DFT results

[r2SCAN+rVV10] La5As4S (Immm): compression modulus = 75 GPa
[SevenNet-l3i5 (machine-learned potential)] Ti3Co2Cu (P-3m1): compression modulus = 140 GPa
[r2SCAN+rVV10] rock-salt CaO (Fm-3m): compression modulus = 120 GPa [expt.: bulk modulus = 105.9 GPa (rocksalt)]
[DFT (r2SCAN)] Ti8ON7 (Fm-3m): compression modulus = 284 GPa